Calculated properties

NaPO3 [P-1] by r2SCAN meta-GGA => cell volume 377.4 Å³, number of atoms in the cell 30
InWO3 [Pm-3m] by PBE+rVV10L => cell volume 63.98 Å³, number of atoms in the cell 5
K2MoCl4 [P4/mmm] by r2SCAN+rVV10 => cell volume 393.8 Å³, number of atoms in the cell 14
CaTiGeO5 [Cc] by r2SCAN meta-GGA => cell volume (Z = 4) 387.5 Å³, volume per atom 12.11 Å³
O3-NaCoO2 [R-3m] by r2SCAN+rVV10 => cell volume (hexagonal axes) 110.2 Å³, number of formula units Z 3, volume per atom 9.180 Å³
Li2CdIn [Fm-3m] by DFT-LDA => cell volume (Z = 4) 269.2 Å³, volume per atom 16.82 Å³
ZnSnTeO6 [P312] by HSE06 hybrid DFT => cell volume (Z = 1) 105.8 Å³, volume per atom 11.75 Å³
wurtzite SiGe [P63mc] by DFT-LDA => cell volume 83.28 Å³, number of atoms in the cell 4
HfZr2TiN2 [Amm2] by PET-OMAD-S (machine-learned potential) => cell volume (12 atoms) 175.4 Å³
PbSb2O6-type CaSb2O6 [P-31m] by r2SCAN meta-GGA => cell volume 120.6 Å³, number of atoms in the cell 9
PbMn2Ti3O12 [P-421m] by r2SCAN+U => cell volume 381.6 Å³, number of formula units Z 2, volume per atom 10.60 Å³
NbAs [I41md] by DFT (PBE) => cell volume 141.4 Å³, number of atoms in the cell 8
Pt4Si [Cmmm] by DFT-LDA => cell volume 149.4 Å³, number of formula units Z 2, volume per atom 14.94 Å³
FeCoNi2B2 [Fmm2] by r2SCAN meta-GGA => cell volume 210.2 Å³, number of formula units Z 4
2H-Au by SevenNet-0 (machine-learned potential) => cell volume 36.31 Å³, number of atoms in the cell 2
3R-Ta2CS2 by r2SCAN meta-GGA => cell volume (hexagonal axes, Z = 3) 249.0 Å³, volume per atom 16.60 Å³
Zr3SeS4 [R-3m] by r2SCAN meta-GGA => cell volume (hexagonal axes, Z = 24) 4249 Å³
KHF2 [Cmc21] by r2SCAN meta-GGA => cell volume (32 atoms) 431.0 Å³
ordered ScAl1.5In1.5O6 [R3] by MACE-MPA-0 (machine-learned potential) => cell volume (hexagonal axes) 662.3 Å³, number of atoms in the cell 60, volume per atom 11.04 Å³
HfSi2 [Fm-3m] by DFT-LDA => cell volume (12 atoms) 232.3 Å³
CoFe [R-3m] by MEAM (force field) => cell volume (hexagonal axes, 6 atoms) 69.42 Å³
SrAu2O2 [I41/amd] by r2SCAN meta-GGA => cell volume (Z = 4) 351.4 Å³, volume per atom 17.57 Å³
TiMoCN [P-3m1] by r2SCAN-L => cell volume 81.79 Å³, number of atoms in the cell 8
YNbB4 [Pbam] by r2SCAN meta-GGA => cell volume (Z = 4) 264.2 Å³